| compound | symmetry | system | theory | remark | result |
|---|---|---|---|---|---|
| CaCrO3 | Pm-3m | - | SCAN+rVV10 | not the ground state | computed band gap 0.00 eV |
| A-phase O2V | P4/ncc, #130 | XPS V 2p3/2 signal | r2SCAN+U | - | binding energy from the valence band top 516.12 eV |
| TiMnB4 | P6/mmm | - | r2SCAN | - | resistivity times mean free path along worst axis 45.6 ×10⁻¹⁶ Ω m² |
| Th2N2S | P-3m1 | - | r2SCAN with spin–orbit coupling | - | undoped conductivity over relaxation time (900 K) 0.00027 ×10¹⁸ per Ω m s |